Simulation summary

With hybrid DFT (HSE06), we obtain for ScIr₂Ga (Fm-3m) a unit cell volume (Z = 4) of 238.5 Å³.
Calculations on ScTiRuO₆ (P312) with r2SCAN+U yield a unit cell volume of 99.90 Å³ and a number of atoms in the cell of 9.
Calculations on Th₂Ni₅Rh₅ (Pmmm) with DFT (r2SCAN) yield a unit cell volume of 184.6 Å³, a number of atoms in the cell of 12 and a volume per atom of 15.38 Å³.
Calculations on HfWF₃ (Pmmm) with DFT (r2SCAN) yield a unit cell volume of 95.65 Å³ and a number of atoms in the cell of 5.
Calculations on MgHgCd₂Te₄ (Cm) with AM05 yield a unit cell volume of 553.6 Å³ and a number of formula units Z of 2.
Calculations on ZrRu2Si2 (I4/mmm) with DFT (r2SCAN) yield a unit cell volume (10 atoms) of 155.1 Å³.
Calculations on Hf3Mo2CrN6 (P3m1) with DFT (PBEsol) (remark: not the ground state) yield a unit cell volume (12 atoms) of 126.5 Å³.
Calculations on Ag₂CdVF₇ (Imma) with PBE+U yield a unit cell volume of 686.8 Å³ and a number of formula units Z of 4.
With hybrid DFT (HSE06), we obtain for WRh (P4/nmm) a unit cell volume (8 atoms) of 117.5 Å³.
Calculations on BaCrS₂ (P4/nmm) with r2SCAN+rVV10 yield a unit cell volume (Z = 2) of 191.6 Å³ and a volume per atom of 23.95 Å³.
With SCAN, we obtain for MgSc₂O₄ (Fd-3m) a unit cell volume of 668.4 Å³ and a number of formula units Z of 8.
With DFT (r2SCAN), we obtain for Ti₃Ru₃OsSb₂ (R3m) a unit cell volume (hexagonal axes, Z = 3) of 440.9 Å³.
With PET-OMat-S (machine-learned potential), we obtain for wurtzite CdS a unit cell volume (Z = 2) of 104.7 Å³ and a volume per atom of 26.17 Å³.
With PET-OMat-S (machine-learned potential), we obtain for Bi₂RuAlO₆ (Pmm2) a unit cell volume of 122.4 Å³ and a number of atoms in the cell of 10.
With r2SCAN+rVV10, we obtain for MgMnSe₂ (I-42d) a unit cell volume of 405.3 Å³ and a number of formula units Z of 4.
With DFT (r2SCAN), we obtain for In₂S₂Te (Immm) a unit cell volume of 273.8 Å³ and a number of formula units Z of 2.